crystal  space group  theory  result
Ti3IrO  I4/mcm  r2SCAN meta-GGA  states at the Fermi level per eV per atom of its element (Ti 3d) 0.73; states at the Fermi level per eV per atom of its element (Ir 5d) 0.30; states at the Fermi level per eV per atom of its element (O 2p) 0.038
Hf10AgSb5  I422  r2SCAN meta-GGA  states at the Fermi level per eV per atom of its element (Hf 5d) 0.67; states at the Fermi level per eV per atom of its element (Ag 4d) 0.091; states at the Fermi level per eV per atom of its element (Sb 5s) 0.012; states at the Fermi level per eV per atom of its element (Sb 5p) 0.082
Au₅Ag₅Mg₂  C2/m  r2SCAN meta-GGA  states at the Fermi level per eV per atom of its element (Ag 4d) 0.039; states at the Fermi level per eV per atom of its element (Au 5d) 0.065
Ta₅Sr₃O₁₅  P4/mbm  r2SCAN meta-GGA  states at the Fermi level per eV per atom of its element (Sr 4d) 0.013; states at the Fermi level per eV per atom of its element (Ta 5d) 0.44; states at the Fermi level per eV per atom of its element (O 2p) 0.013